DFT results

Calculations on InAu₂Mg₇ (space group C2/m, no. 12) with r2SCAN yield an incompressibility of 54 GPa.

With r2SCAN+rVV10, we obtain for fcc Au (110)/orthorhombic PbBi₂S₄ (001) a shortest distance across the interface of 2.37 Å and a dipole potential step across the interface of -0.247 eV.

With HISS, we obtain for C6H4BCl3N2Se (space group C2/m) (at 3 GPa) (remark: doubtful) a hole effective mass (harmonic mean over directions) of 1.623 m0.

With r2SCAN, we obtain for ScZr3Ru4 (space group Im-3m) a G of 89 GPa and an E-modulus of 231 GPa.

With r2SCAN, we obtain for Al₂Ca₃Si₃S₁₂ (space group Ia3̄d, no. 230) a cell volume per atom of 20.2 Å³ per atom.

With HISS, we obtain for Sn₄Cu (space group Ccce, no. 68) (+1% uniaxial strain along [010]) a cell volume per atom of 23.9 Å³ per atom.

Calculations on Ag2Al2Se2TeS (space group P1) (at 4 GPa) with r2SCAN yield a calculated energy gap of 1.92 eV.

With r2SCAN+rVV10, we obtain for cubic ZrRu (100)/cubic YZn (100) an ideal work of separation (W_sep) of 4.20 J m⁻², a shortest distance across the interface of 2.47 Å and a work function difference (film minus the substrate) of -0.22 eV.